DFT results

Calculations on cubic YZn(100)/trigonal Pd3P2S8(0001) with r²SCAN+rVV10 yield a shortest distance across of 2.19 Å and an interface dipole of -1.13 eV.

With r²SCAN+U, we obtain for monoclinic In2V2O7 (space group C2/m) a density of 5.01 g/cm³ and an energy above competing phases of 26 meV/atom.

With DFT-r2SCAN, we obtain for SrPtGeSi2 (space group I4mm) an interband ε2 (3 eV) of 17 and an interband ε2 (5 eV) of 8.2.

As measured, HfAl3 (I4/mmm) has a density of 6.31 g/cm³ (X-ray). With DFT-r2SCAN, we obtain for L12 HfAl3 a shear modulus of 71.3 GPa, a Young's modulus of 177 GPa, a Poisson ratio of 0.24, a density of 6.43 g/cm³, a hydrostatic bulk modulus of 114 GPa and a universal anisotropy index of 0.08.

Calculations on the (100) face of monoclinic Pb2PdBr6 (space group P2_1/c) (top layer Br, then Pb, from the bulk band edges) with r²SCAN+rVV10 yield a surface ionization energy of 6.6 eV.

Calculations on orthorhombic Sc2Te3 (space group Immm) with r²SCAN+rVV10 yield a bulk modulus of 39 GPa.

Calculations on FeCo2B (space group Pnma) (+1% biaxial strain in the (100) plane) with DFT-PBEsol yield a net moment of 1.1 μB per atom.

With SCAN, we obtain for monoclinic Mg2PbZnTe4 (space group Pm) an energy of formation of -0.6 eV per atom.

Calculations on a random alloy of Y0.25Sc0.75VO4 (space group I41/a) with DFT-HSE06 yield a theoretical band gap with spin-orbit coupling of 4.06 eV and a theoretical gap bowing of 0.11 eV.

With DFT-r2SCAN, we obtain for tetragonal Cu2IrIn (space group P4/mmm) a wavelength (dip in reflectance) of 510 nm and a reflectance (dip in reflectance) of 47 %.

Calculations on orthorhombic Ga2Al3P3Sb2 (space group Imm2) with HSEsol yield a theoretical band gap of 1.5 eV.

With DFT-r2SCAN, we obtain for orthorhombic La3Co2Ga9 (space group Immm) a net moment of 0.0 μB per atom.

Calculations on rhombohedral Sr3Sc4O9 (space group R-3m) with DFT-HSE06 yield a highest zone-centre vibration of the computed cell of 781.1 cm⁻¹.

With r²SCAN+U, we obtain for tetragonal ZnMnWO6 (space group P4_2nm) (at 300 K) a lattice thermal conductivity of 7.2 W/(m K), an isotopically pure lattice thermal conductivity of 7.2 W/(m K), a lattice thermal conductivity in 100 nm grains of 4.6 W/(m K), a lattice thermal diffusivity of 2.4 mm²/s, an isochoric heat capacity of 2.95 MJ/(m³ K) and a heat capacity weighted anharmonic linewidth percent of frequency of 2.2.

With DFT-r2SCAN, we obtain for monoclinic Ga2SeTe2 (space group Cc) (-1% biaxial strain in the (010) plane) a lowest optical phonon at the zone centre (negative if imaginary) of 42.06 cm⁻¹, a mean electronic relative permittivity of 8.061 and a long-wavelength refractive index (mean over directions) of 2.839.

Calculations on Ni-site Pt (PtNi) in hexagonal CoNiAl6 (space group P-6m2) (1 in 4) with DFT-r2SCAN yield a density of states within about 0.4 eV of the Fermi level of 0.305 states/eV per atom.

Calculations on Tl2Te2Se3 (space group C2/m) with r²SCAN+rVV10 yield a states at Fermi level with spin-orbit coupling of 0.30 per eV per atom.

With Boltzmann equation in r²SCAN, we obtain for hexagonal WO3 (space group P6) (temperature: 300) a mean lattice thermal conductivity at 300 K by the Boltzmann equation in r2SCAN of 3.22 W/(m K), a lattice thermal conductivity in r2SCAN at 300 K in the worst direction of 1.53 W/(m K), a ratio of the lattice thermal conductivity in r2SCAN at 300 K in the best direction to that in the worst of 4.3, a mean width of the phonons, as a share of their frequency, in r2SCAN at 300 K of 3.6 % and a share of the lattice thermal conductivity that is tunnelling between modes at 300 K by the Boltzmann equation in r2SCAN of 25.73 %.

Calculations on Ta on Mo's site in MoO3 (space group P63/m) with r²SCAN with HSE06 band edges yield a zero phonon line (electron capture at charge 0) of 2.37 eV, a relaxation energy (electron capture at charge 0) of 1.35 eV, a mean phonon energy (electron capture at charge 0) of 71 meV, a lower bound on the Huang Rhys factor (electron capture at charge 0) of 19.0, a classical barrier to nonradiative capture (electron capture at charge 0) of 0.19 eV and an emission peak if radiative (electron capture at charge 0) of 1.02 eV.

With DFT-r2SCAN, we obtain for monoclinic Pd4AuSb (space group C2/m) a field gradient Vzz (Sb) of 11.7 ×10²¹ V/m², a field gradient's asymmetry (Sb) of 0.22, a quadrupole coupling size (Sb) of 154 MHz and a highest NQR line (Sb) of 45.8 MHz.

Calculations on F-43m ZnS(110) on Cmc21 Zn2PN3(100) with r²SCAN+rVV10 yield a work of separation of 0.677 J/m², a shortest distance across of 1.99 Å and an interface dipole of 1.10 eV.

Calculations on trigonal Cs3Bi2I6Cl3 (space group P-3m1) with r²SCAN+rVV10 yield a nearest neighbours (Bi–Cl) of 2.89 Å, a nearest neighbours (Bi–I) of 2.93 Å, a nearest neighbours (Cs–Cl) of 3.93 Å and a nearest neighbours (Cs–I) of 4.02 Å.

With DFT-r2SCAN, we obtain for tetragonal Y2AuO4 (space group I4/mmm) a nearest neighbours (Au–O) of 2.03 Å and a nearest neighbours (Y–O) of 2.29 Å.

Calculations on tetragonal Hf2Zr4Ni5Ru (space group I4mm) with HSEsol yield a volume of 16 Å³ per atom.

With DFT-r2SCAN, we obtain for MnFePt3Ni3 (space group C2/m) a density of states within about 0.2 eV of the Fermi level of 0.475 states/eV per atom, a spin polarisation near the Fermi level of -31.07 %, a shear modulus (Hill average) of 103.0 GPa, a Young's modulus (Hill average) of 266.1 GPa, a largest spin moment on one atom of 3.908 μB and a Poisson's ratio (Hill average) of 0.291.

Calculations on tetragonal GeO2(101) covered by rhombohedral Ga2O3(10-11) with r²SCAN+rVV10 with HSE06 band edges yield a valence offset (film less substrate) of -0.952 eV and a conduction offset (film less substrate) of -0.0671 eV.

With HISS, we obtain for Sc-site Ti (TiSc) in tetragonal ScHf2Pt2 (space group P4/mbm) (1 in 6) a density of states within about 0.4 eV of the Fermi level of 0.546 states/eV per atom.

With DFT-r2SCAN, we obtain for Heusler Ru2TiSn (space group Fm-3m) (at 600 K) a frequency below which heat is carried in 100 nm grains (50%) of 131 cm-1 and a frequency below which heat is carried in 100 nm grains (90%) of 224 cm-1.

Calculations on Ti8MoSi3C3 (space group Cm) (middle pair) with DFT-HSE06 yield a density of states within about 0.4 eV of the Fermi level of 0.390 states/eV per atom.

Calculations on a W interstitial (W_i) in scheelite SrWO4 (space group I4_1/a) with DFT-HSE06 yield a transition level above valence band (+4/+3) of 1.83 eV, a transition level below conduction band (+4/+3) of 4.21 eV, a transition level above valence band (+3/+2) of 2.49 eV, a transition level below conduction band (+3/+2) of 3.56 eV, a transition level above valence band (+2/+1) of 3.55 eV and a transition level below conduction band (+2/+1) of 2.50 eV.

With DFT-r2SCAN, we obtain for tetragonal W2GeAs3 (space group P-4m2) a root-mean-square Fermi velocity of 4.41 10⁵ m/s, a plasma frequency along a of 4.52 eV, a plasma frequency along b of 4.52 eV and a plasma frequency along c of 2.56 eV.

Calculations on monoclinic Hf2InTe4 (space group P2/m) with MACE-MPA-0 (machine-learned potential) yield a lowest optical phonon at the zone centre (negative if imaginary) of 32.34 cm⁻¹.